DFT results

Bi3GaS6 in Cmc2_1 | r2SCAN and r2SCAN+rVV10 | ε∞ 11.0 | ε0 − ε∞ 52.3 | refractive index 3.32 | birefringence 0.088 | reflectivity below the band gap 0.288 | electronic polarizability volume 44.8 Å³ per formula unit
Pb2MnTeO6 in Fm-3m | HSE06 hybrid DFT | ε∞ 5.34 | refractive index 2.31 | birefringence 0.000 | reflectivity below the band gap 0.157 | electronic polarizability volume 18.8 Å³ per formula unit
Ba2LaMoO6 in C2/m | HSE06 hybrid DFT | ε∞ 4.56 | refractive index 2.14 | birefringence 0.031 | reflectivity below the band gap 0.131 | electronic polarizability volume 20.7 Å³ per formula unit
Ba12Cl5F19 in P-62m | HSE06 hybrid DFT | ε∞ 2.54 | refractive index 1.59 | birefringence 0.009 | reflectivity below the band gap 0.052 | electronic polarizability volume 59.3 Å³ per formula unit
CaMg(AsO4)F in C2/c | r2SCAN meta-GGA | ε∞ 2.81 | ε0 − ε∞ 7.51 | refractive index 1.68 | birefringence 0.036 | reflectivity below the band gap 0.064 | electronic polarizability volume 8.73 Å³ per formula unit [lab value: refractive index 1.66 (tilasite, single crystal, at 589 nm, single listed index)]
Na2U2SiO8F2 in I4_1/amd | HSE06 hybrid DFT | ε∞ 2.73 | refractive index 1.65 | birefringence 0.049 | reflectivity below the band gap 0.060 | electronic polarizability volume 19.5 Å³ per formula unit
AsSO5 in P-1 | r2SCAN meta-GGA (remark: has imaginary modes) | ε∞ 3.99 | refractive index 2.00 | birefringence 0.341 | reflectivity below the band gap 0.111 | electronic polarizability volume 10.2 Å³ per formula unit | highest polar longitudinal optical phonon frequency 1256 cm^-1
rubidium hexafluorouranate(IV) (Rb2UF6) in Cmcm | r2SCAN+U and HSE06 (remark: has imaginary modes) | ε∞ 2.24 | ε0 − ε∞ 5.81 | refractive index 1.50 | birefringence 0.015 | reflectivity below the band gap 0.040 | electronic polarizability volume 11.1 Å³ per formula unit [lab value: Rb2UF6 (phase not stated): refractive index 1.477 (middle principal value)]
RbCr(C2O4)2·2H2O in C2/m | HSE06 hybrid DFT | ε∞ 2.33 | refractive index 1.53 | birefringence 0.246 | reflectivity below the band gap 0.043 | electronic polarizability volume 17.9 Å³ per formula unit
PrCu3Fe4O12 in Im-3 | r2SCAN+U and HSE06 | ε∞ 7.60 | ε0 − ε∞ 13.1 | refractive index 2.76 | birefringence 0.000 | reflectivity below the band gap 0.219 | electronic polarizability volume 33.4 Å³ per formula unit
HgBeTe2 in Cm | HSE06 hybrid DFT | ε∞ 8.83 | refractive index 2.97 | birefringence 0.133 | reflectivity below the band gap 0.246 | electronic polarizability volume 19.2 Å³ per formula unit
Ca3Fe3SbSi2O14 in P321 | HSE06 hybrid DFT | ε∞ 3.38 | refractive index 1.84 | birefringence 0.044 | reflectivity below the band gap 0.087 | electronic polarizability volume 30.6 Å³ per formula unit
Y2SeF4 in R-3m | r2SCAN meta-GGA | ε∞ 4.10 | ε0 − ε∞ 12.1 | refractive index 2.02 | birefringence 0.097 | reflectivity below the band gap 0.115 | electronic polarizability volume 12.2 Å³ per formula unit
CaSb2S4 in C2 | HSE06 hybrid DFT | ε∞ 6.90 | refractive index 2.63 | birefringence 0.420 | reflectivity below the band gap 0.201 | electronic polarizability volume 28.0 Å³ per formula unit
C22H24CuN4O4 in P-1 | r2SCAN+rVV10 and HSE06 | ε∞ 2.69 | ε0 − ε∞ 0.62 | refractive index 1.64 | birefringence 0.226 | reflectivity below the band gap 0.059 | electronic polarizability volume 42.8 Å³ per formula unit
Na3B7O12 in P-1 | HSE06 hybrid DFT | ε∞ 2.28 | refractive index 1.51 | birefringence 0.038 | reflectivity below the band gap 0.041 | electronic polarizability volume 16.6 Å³ per formula unit